DFT results

Formula  Symmetry  Functional  Remark  net magnetic moment per f.u. [μ_B]
rock salt CuI  -  r2SCAN+D4  -  0.00
cubic EuNbO3  -  DFT-PBE  -  6.88
Li6CoCl8 Suzuki phase  -  r2SCAN+U  -  0.00
PdInF5  C2221  DFT-r2SCAN  -  0.00
Re3S3SeTe2  Cm  TM  another spin order may be lower  0.99
Sc3HfH8  I4/mmm  DFT-r2SCAN  -  0.00
Y2Ge2O7  C2/m  DFT-r2SCAN  -  0.00
AlF3  Cmcm  DFT-r2SCAN  -  0.00